{"formula": "Ti-Ag-Au compound Ti4AgAu", "sg": "P4/mmm, no. 123", "xc": "r2SCAN meta-GGA", "imaginary part of the dielectric constant due to interband transitions at 0.5 eV": 36, "imaginary part of the dielectric constant due to interband transitions at 0.75 eV": 42, "imaginary part of the dielectric constant due to interband transitions at 1 eV": 33, "imaginary part of the dielectric constant due to interband transitions at 1.25 eV": 28, "imaginary part of the dielectric constant due to interband transitions at 1.5 eV": 39, "imaginary part of the dielectric constant due to interband transitions at 2 eV": 26}
{"formula": "Sr-Cu-Ga compound SrCuGa", "sg": "P2_13, no. 198", "xc": "r2SCAN meta-GGA", "imaginary part of the dielectric constant due to interband transitions at 0.5 eV": 54, "imaginary part of the dielectric constant due to interband transitions at 0.75 eV": 40, "imaginary part of the dielectric constant due to interband transitions at 1 eV": 22, "imaginary part of the dielectric constant due to interband transitions at 1.25 eV": 27, "imaginary part of the dielectric constant due to interband transitions at 1.5 eV": 34, "imaginary part of the dielectric constant due to interband transitions at 2 eV": 19}